DFT results

Zr2TiSe6 in C2/m by r2SCAN with spin–orbit coupling (remark: The undoped crystal's own electrons and holes change the coefficient by 10 μV/K or more up to 10¹⁹ per cm³ at 300 K, up to 10²⁰ at 600 K and up to 10²⁰ at 900 K, and the second set's often at heavier doping and lower temperature too. Those values hang on the gap, and on giving electrons and holes the same relaxation time. r2SCAN usually makes a gap too narrow. HSE06 gives these bands a gap of 0.47 eV) → undoped Seebeck coefficient along the third-best conducting direction at room temperature 110 μV/K, undoped Seebeck coefficient along the third-best conducting direction at 600 K 183 μV/K, undoped Seebeck coefficient along the third-best conducting direction at 900 K 182 μV/K
Bi2S3 in R-3c by r2SCAN with spin–orbit coupling (remark: The undoped crystal's own electrons and holes change the coefficient by 10 μV/K or more up to 10¹⁸ per cm³ at 600 K and up to 10¹⁹ at 900 K, and the second set's often at heavier doping and lower temperature too. Those values hang on the gap, and on giving electrons and holes the same relaxation time. r2SCAN usually makes a gap too narrow. HSE06 gives these bands a gap of 0.86 eV) → Seebeck coefficient at zero doping and T = 600 K 280 μV/K, Seebeck coefficient at zero doping and T = 900 K 176 μV/K
IrBi2 in P21/c by r2SCAN with spin–orbit coupling (remark: The undoped crystal's own electrons and holes change the coefficient by 10 μV/K or more up to 10²⁰ per cm³ at 300 K, up to 10²⁰ at 600 K and up to 10²¹ at 900 K, and the second set's often at heavier doping and lower temperature too. Those values, of which some even have their sign reversed, hang on the overlap, and on giving electrons and holes the same relaxation time. HSE06 gives these bands a gap of 0.07 eV) → Seebeck coefficient at zero doping and T = 300 K 25 μV/K, Seebeck coefficient at zero doping and T = 600 K 14 μV/K, Seebeck coefficient at zero doping and T = 900 K -9 μV/K
tantalum trisulfide (TaS3) in P21/m by HSE06 with spin–orbit coupling → intrinsic Seebeck coefficient along the direction of highest electrical conductivity at room temperature -387 μV/K, intrinsic Seebeck coefficient along the direction of highest electrical conductivity at 600 K -240 μV/K, intrinsic Seebeck coefficient along the direction of highest electrical conductivity at 900 K -193 μV/K, intrinsic Seebeck coefficient along the second most conductive axis at room temperature 410 μV/K, intrinsic Seebeck coefficient along the second most conductive axis at 600 K 209 μV/K, intrinsic Seebeck coefficient along the second most conductive axis at 900 K 145 μV/K
barium monogermanide (BaGe) in Cmcm by HSE06 with spin–orbit coupling → Seebeck coefficient at zero doping and T = 300 K -7 μV/K, Seebeck coefficient at zero doping and T = 600 K -11 μV/K, Seebeck coefficient at zero doping and T = 900 K -16 μV/K
RhIn3 in P42/mnm by HSE06 with spin–orbit coupling → intrinsic Seebeck coefficient along the a axis at room temperature -8 μV/K, intrinsic Seebeck coefficient along the a axis at 600 K -16 μV/K, intrinsic Seebeck coefficient along the a axis at 900 K -24 μV/K, Sc (undoped, 300 K) 6 μV/K, Sc (undoped, 600 K) 12 μV/K, Sc (undoped, 900 K) 11 μV/K
cristobalite-like germanium diselenide in I-42d by r2SCAN with spin–orbit coupling → Seebeck coefficient at zero doping and T = 900 K -314 μV/K
MoSBr in F-43m by r2SCAN with spin–orbit coupling (remark: The undoped crystal's own electrons and holes change the coefficient by 10 μV/K or more up to 10¹⁸ per cm³ at 600 K and up to 10²⁰ at 900 K, and the second set's often at heavier doping and lower temperature too. Those values, of which some even have their sign reversed, hang on the gap, and on giving electrons and holes the same relaxation time. r2SCAN usually makes a gap too narrow. HSE06 gives these bands a gap of 1.72 eV; The holes are so heavy that they may hop rather than move in bands, which the calculation assumes) → Seebeck coefficient at zero doping and T = 600 K -849 μV/K, Seebeck coefficient at zero doping and T = 900 K -597 μV/K